Calculated properties

PBE predicts that TiLiTe2 in #164 has a density of 5.44 g/cm³, an energy above competing phases of 22 meV/atom, a cohesive energy of 3.76 eV/atom and a states at Fermi level of 0.38 per eV per atom.
optB88-vdW predicts that Ag4BrCl3 in Pm-3m has a volume of 22.8 Å³/atom.
a learned potential, quasi-harmonic to first order, on a structure that the potential relaxed and DFT didn't predicts that LuNd2C6 in #139 has a thermal expansion along c at 300 K by a learned potential of 2.7 10⁻⁶/K.
PBEsol gives hcp cadmium metal a lattice constant a of 3.012 Å, a lattice constant c of 5.287 Å, a density of 8.986 g/cm³, a mean distance to the nearest neighbour of 3.012 Å, a shortest distance from Cd to its first shell of neighbours of 3.012 Å and a longest distance from Cd to its first shell of neighbours of 3.164 Å. As measured, it has a = 2.973, c = 5.618 Å (hcp, 300 K) and a density of 8.65 g/cm³ (distorted hexagonal).
HSE06 gives KMgH3 in Pm-3m a calculated smallest direct gap of 5.949 eV.
r2SCAN gives InZrRh2 in #225 a volume of 16.9 Å³/atom.
PBEsol predicts that SnPb3Se4 in Pm-3m has a bulk modulus of 55 GPa.
vdW-DF2 gives WMoPb2O8 in #82 a formation energy of -2.26 eV/atom.
r2SCAN predicts that CuLiCN2 in #49 has a magnetic moment of 0.00 μB/atom.
r2SCAN predicts that LiCaFeF6 in P-31c has a formation energy of -3.29 eV/atom.
PBE gives Ni2ErB2 in #15 (no spin) a density of 8.48 g/cm³ and a states at Fermi level of 0.50 per eV per atom.
PET-OMAD-S (machine-learned potential) predicts that B2 MoW (remark: without LO-TO splitting) has a highest zone-center phonon of 179 cm-1.
r2SCAN+rVV10 predicts that InAgRb2Br6 in #225 has a density of 4.49 g/cm³, an energy above competing phases of 16 meV/atom and a cohesive energy of 2.95 eV/atom.
HSE06 gives K5Te3 in #87 a calculated least direct gap of 0.93 eV.
PBEsol predicts that NaCl-type scandium antimonide (remark: without LO-TO splitting) has a highest zone-center phonon of 221 cm-1.
r2SCAN gives silver(I) selenide in #142 (no spin) a density of 7.78 g/cm³, a cohesive energy of 2.85 eV/atom and a states at Fermi level of 0.019 per eV per atom. Experimentally, Ag2Se (P212121) has a cohesive energy of 2.91 eV per atom (heats of formation). Experimentally, Ag2Se (orthorhombic, P212121) has a density of 8.2 g/cm³.
r2SCAN+rVV10 gives ZnBr3Cl in C2/c a lowest optical vibration at Γ of 4 cm⁻¹ and a highest vibration at Γ, with the longitudinal shift of 313 cm⁻¹.
HSE06 predicts that Na2MgF4 in I4/mmm has a calculated least direct gap of 8.40 eV.
PBEsol gives AlBNAs in #160 a formation energy of -0.60 eV/atom.
PBEsol predicts that GaYN2 in #166 has a static dielectric constant of 51.1.
PBE predicts that Rh3SrB in #221 has a density of 8.65 g/cm³, an energy above competing phases of 101 meV/atom, a cohesive energy of 5.30 eV/atom and a states at Fermi level of 0.86 per eV per atom.
PBE predicts that TaSeS in #160 has a volume of 23.5 Å³/atom.
HSE06 gives InScN2 in #156 (+2.4% biaxial strain in the (0001) plane) a calculated band gap of 2.24 eV.
HSE06 predicts that HfLa2CaO6 in #146 has a magnetic moment of 0.00 μB/atom.